DFT results

Compound & Symmetry & Case & Theory & Elastic Debye temperature θ_D [K] \\
\hline
AuAg & P-6m2 & - & r2SCAN & 181.6 \\
HgGa₄P₄Se & R3m, #160 & - & PBEsol & 330.1 \\
Ca₃BrCl₅ & Amm2, #38 & - & PBEsol & 269.5 \\
Ga₅Al₂N₅P₂ & Cm, #8 & - & PET-MAD-S 1.6 (machine-learned potential) & 588.3 \\
Sc4As3Te & Cmmm & - & HSE06 & 400.2 \\
MnCoPt2Ni2 & P2 & - & PET-OMat-S (machine-learned potential) & 354.3 \\
Zn2SnSe4 & I-4 & - & PBEsol & 230.5 \\
K₂TlInSb₂ & Cm, #8 & - & r2SCAN & 128.2 \\
TaCo & P4/mmm, #123 & - & PBEsol & 289.7 \\
Ir3WO8 & Immm & - & PET-OMat-S (machine-learned potential) & 437.8 \\
Cu₂SiSeTe₂ & Cmc2₁, #36 & - & PBEsol & 253.4 \\
La4TaAs2Te & P2/m & - & PBEsol & 201.7 \\
Ti₆NiPt & Pm-3, #200 & (1+1) SL & PET-OMat-S (machine-learned potential) & 357.8 \\
Ca₂CdTe₃ & P-3m1, #164 & - & PBEsol & 216.9 \\
CsTl₂InBr₄ & P2/m, #10 & - & PBEsol & 110.2 \\
HfPd3Au2 & Cmmm & - & PBEsol & 289.3 \\